Calculated properties

According to r2SCAN, a randomly substituted solid solution of ZnMgO (93.3% Zn) (P6₃mc) has a mixing energy of -1.0 meV/atom, an interaction parameter of -0.031 eV per shared site, a density of 5.53 g/cm³ and a volume above Vegard's law of 0.0 %.

At the r²SCAN+rVV10 level, a randomly substituted solid solution of (Bi₀.₉₅₈₅Fe₀.₀₄₁₅)₂S₃ (Pnma) shows a mixing energy of 16.6 meV/atom, an interaction parameter of 1.038 eV per shared site, a net spin moment of 0.08 μB/atom, a density of 6.68 g/cm³ and a volume above Vegard's law of 0.1 %.

At the r2SCAN level, a randomly substituted solid solution of La₃Ir₀.₈₇₅Nb₀.₁₂₅O₇ (Cmcm) shows a mixing energy of -2.9 meV/atom, an interaction parameter of -0.297 eV per shared site, a density of 7.31 g/cm³ and a volume above Vegard's law of 0.5 %.

According to r²SCAN+rVV10, a randomly substituted solid solution of Pb₀.₇₄₅Ba₀.₂₅₅S (Fm3̄m) has a mixing energy of 10.0 meV/atom, an interaction parameter of 0.105 eV per shared site, a density of 6.60 g/cm³ and a volume above Vegard's law of 0.4 %.

At the r²SCAN+rVV10 level, a random alloy of Bi2Te0.333Se2.667 (R-3m) shows a mixing energy of 6.8 meV/atom, an interaction parameter of 0.114 eV per shared site, a density of 7.49 g/cm³ and a volume above Vegard's law of 0.2 %.

According to r2SCAN, a random alloy of Ca0.5Sr3.5IrO6 (R-3c) has a mixing energy of -3.4 meV/atom, an interaction parameter of -0.086 eV per shared site, a net spin moment of 0.09 μB/atom, a density of 6.38 g/cm³ and a volume above Vegard's law of 0.1 %.

At the r2SCAN level, a random alloy of Ti0.25Mn0.75B2 (P6/mmm) shows a mixing energy of 42.3 meV/atom, an interaction parameter of 0.678 eV per shared site, a density of 5.11 g/cm³ and a volume above Vegard's law of 0.8 %.

According to r²SCAN+rVV10, a randomly substituted solid solution of Pb₀.₅La₀.₅S (Fm3̄m) has a mixing energy of 54.5 meV/atom, an interaction parameter of 0.436 eV per shared site, a density of 6.36 g/cm³ and a volume above Vegard's law of 4.2 %.